Simulation summary

[MACE-MPA-0 (machine-learned potential)] Y₅PtAu₄ (P4/mmm): unit cell volume (10 atoms) = 231.0 Å³, volume per atom = 23.10 Å³